At the r²SCAN level, cubic Fe15 Ir1 (Pm3̄m, No. 221) shows a states at the Fermi level of 0.73 per eV per atom. At the r2SCAN + spin-orbit coupling level, rhombohedral Nb2 Ni3 Si1 (R3̄m, No. 166) shows an orbital moments (spins along c, Ni) of 0.031 μB and an orbital moments (spins along a, Ni) of 0.027 μB. At the r2SCAN+rVV10 level, orthorhombic Cl1 O3 Pb1 V1 (Pnma, No. 62) shows a layer ionisation energy of 6.58 eV, a layer electron affinity of 4.01 eV, a layer thickness between outermost nuclei of 3.02 Å, a layer spacing in the crystal of 5.01 Å and a shortest contact between layers of 3.13 Å. According to r2SCAN with HSE06 band edges, interstitial Cr in monoclinic HfO2 (P21/c) has a zero phonon line (electron capture at charge +3) of 3.53 eV, a relaxation energy (electron capture at charge +3) of 1.41 eV, a mean phonon energy (electron capture at charge +3) of 54 meV, a lower bound on the Huang Rhys factor (electron capture at charge +3) of 26.0, a classical barrier to nonradiative capture (electron capture at charge +3) of 0.80 eV and an emission peak if radiative (electron capture at charge +3) of 2.12 eV.